Simulation summary

crystal	space group	method	result
EuCuAs	I41md	PBE	unit-cell volume 255.2 Å³; number of formula units Z 4
MnRhZn	P4/mmm	r2SCAN	unit cell volume (6 atoms) 83.76 Å³; volume per atom 13.96 Å³